{"compound": "Ti3SiC2 MAX phase", "method": "DFT (r2SCAN)", "unit cell volume (12 atoms) [Å³]": 144.1}
{"compound": "GaSc2N3", "space_group": "P-3m1", "method": "MACE-MPA-0+D3(BJ) (machine-learned potential)", "unit-cell volume [Å³]": 63.50, "number of atoms in the cell": 6}
{"compound": "ScMn2Ga4", "space_group": "I4/mmm", "method": "hybrid DFT (HSE06)", "remark": "doubtful", "cell volume (14 atoms) [Å³]": 235.2}
{"compound": "2H-VTe2", "space_group": "P63/mmc", "method": "rVV10", "unit-cell volume [Å³]": 159.8, "number of formula units Z": 2, "volume per atom [Å³]": 26.63}
{"compound": "rock-salt CdTe", "space_group": "Fm-3m", "method": "DFT (r2SCAN)", "cell volume (Z = 4) [Å³]": 223.6}
{"compound": "CaAl2As2O7", "space_group": "R-3c", "method": "DFT (r2SCAN)", "unit-cell volume (hexagonal axes) [Å³]": 1030, "number of formula units Z": 6}
{"compound": "BaAu3Ga2", "space_group": "Cmcm, No. 63", "method": "DFT (r2SCAN)", "volume of the conventional unit cell [Å³]": 528.7, "number of formula units Z": 4}
{"compound": "CsIrTe2", "space_group": "R-3m, No. 166", "method": "DFT (r2SCAN)", "unit cell volume (hexagonal axes, Z = 3) [Å³]": 372.0, "volume per atom [Å³]": 31.00}
{"compound": "ordered Ba0.5Sr0.5ZrO3", "space_group": "Imm2, No. 44", "method": "SevenNet-l3i5 (machine-learned potential)", "volume of the unit cell (20 atoms) [Å³]": 297.8}
{"compound": "CuAl(SO4)2", "space_group": "C2/m, No. 12", "method": "DFT (r2SCAN)", "unit-cell volume (Z = 2) [Å³]": 300.2}
{"compound": "RhSn2", "space_group": "Cmce, No. 64", "method": "DFT (r2SCAN)", "unit cell volume (24 atoms) [Å³]": 492.0, "volume per atom [Å³]": 20.50}
{"compound": "NbZrCGe", "space_group": "P-6m2, No. 187", "method": "DFT (PBEsol)", "unit cell volume (Z = 2) [Å³]": 119.9, "volume per atom [Å³]": 14.99}
{"compound": "AuAg2In", "space_group": "P3m1, No. 156", "method": "PET-OMat-S (machine-learned potential)", "remark": "doubtful: it relaxed to a cell whose proportions differ from the given one's by over 8%", "unit cell volume (4 atoms) [Å³]": 78.53}
{"compound": "Ti2CSn", "space_group": "C2/m", "method": "DFT-LDA", "unit cell volume (Z = 2) [Å³]": 115.4}
{"compound": "Si2CSn", "space_group": "Cm", "method": "DFT (r2SCAN)", "conventional cell volume [Å³]": 285.1, "number of formula units Z": 4}
{"compound": "BaSrTi2S6", "space_group": "P4/mmm", "method": "DFT (PBE)", "cell volume [Å³]": 222.2, "number of formula units Z": 1, "volume per atom [Å³]": 22.22}
{"compound": "Pb3Sn2HgSe6", "space_group": "C2/m, No. 12", "method": "PET-MAD-S 1.6 (machine-learned potential)", "unit cell volume [Å³]": 669.0, "number of formula units Z": 2, "volume per atom [Å³]": 27.87}
{"compound": "bcc Ti", "method": "DFT-LDA", "conventional cell volume [Å³]": 31.78, "number of atoms in the cell": 2, "volume per atom [Å³]": 15.89}
{"compound": "orthorhombic LaYO3", "space_group": "Pnma", "method": "DFT (PBE)", "unit cell volume [Å³]": 309.8, "number of atoms in the cell": 20}
{"compound": "KSbS2", "space_group": "C2/c", "method": "DFT (PBE)", "unit-cell volume [Å³]": 499.2, "number of atoms in the cell": 16}
{"compound": "Ba2La2MgTi3O12", "space_group": "P-3, No. 147", "method": "DFT (r2SCAN)", "unit-cell volume [Å³]": 747.6, "number of formula units Z": 3, "volume per atom [Å³]": 12.46}
{"compound": "Pt7Cu2Zn11", "space_group": "P4/mmm", "method": "DFT (r2SCAN)", "volume of the unit cell [Å³]": 277.6, "number of formula units Z": 1}
{"compound": "TiNb3Te6", "space_group": "P6322", "method": "r²SCAN+rVV10", "cell volume [Å³]": 503.2, "number of atoms in the cell": 20, "volume per atom [Å³]": 25.16}
{"compound": "Cu2Au2O5", "space_group": "P-3m1, No. 164", "method": "PBE+D3(BJ)", "unit cell volume [Å³]": 100.8, "number of atoms in the cell": 9, "volume per atom [Å³]": 11.20}
{"compound": "MgSnN2", "space_group": "R3m", "method": "PBE+D3(BJ)", "unit cell volume (hexagonal axes, 12 atoms) [Å³]": 173.6}
{"compound": "InCuAl2O4", "space_group": "P-6m2", "method": "DFT (PBEsol)", "unit-cell volume (Z = 1) [Å³]": 86.77}
{"compound": "BaCuPaS4", "space_group": "P21/m, No. 11", "method": "DFT (r2SCAN)", "unit cell volume (14 atoms) [Å³]": 325.5, "volume per atom [Å³]": 23.25}
{"compound": "ScCuSi2", "space_group": "Cmcm, No. 63", "method": "DFT (r2SCAN)", "unit-cell volume [Å³]": 246.1, "number of atoms in the cell": 16, "volume per atom [Å³]": 15.38}
{"compound": "Na3CaMg5Al3P8", "space_group": "P1", "method": "DFT (r2SCAN)", "unit-cell volume (Z = 1) [Å³]": 417.2, "volume per atom [Å³]": 20.86}
{"compound": "TlOsCl6", "space_group": "F-43m, No. 216", "method": "DFT (r2SCAN)", "volume of the conventional unit cell (32 atoms) [Å³]": 943.4, "volume per atom [Å³]": 29.48}
{"compound": "Ta2PdSi2", "space_group": "Immm", "method": "MS1", "unit cell volume (10 atoms) [Å³]": 148.8}
{"compound": "IrNi3B2", "space_group": "C2/m, No. 12", "method": "DFT (PBEsol)", "cell volume V [Å³]": 241.5, "number of formula units Z": 4}